Calculations on orthorhombic Mg3MnO4 (space group Pmmm) with r²SCAN yield a unit cell volume of 77.66 Å³ and a number of atoms in the cell of 8.
Calculations on rhombohedral Y4SeS2 (space group R-3m) with rVV10 yield a unit-cell volume (hexagonal axes) of 515.3 Å³ and a number of atoms in the cell of 21.